## CsKAuSb (P2₁/m)
r²SCAN+rVV10 results
C46: 1.5 GPa

## FeBi₂(101) surface (I4/mcm), slab thickness = 4.4 Å
HSE06 results
electronic DOS in a window of about ±0.2 eV centered on the Fermi energy: 0.304 states/eV per atom
DOS spin polarization near E_F: 25.26 %

## IrAl (P3m1), with the lattice vectors of NiAl
r²SCAN results
ρ_ab (phonon-limited, 300 K): 10.62 micro-ohm cm
e-ph resistivity at 300 K (I ∥ c): 21.43 micro-ohm cm
electron-phonon coupling constant λ: 0.354
electron mean free path at 300 K: 8.132 nm

## film of Cu(001) on C-terminated MoC(0001)
r²SCAN+rVV10 results
interface separation energy: 4.85 J/m²
work of adhesion (capped at twice the metal surface energy): 4.04 J/m²
wetting angle: 0 °
equilibrium interfacial distance d_0: 1.30 Å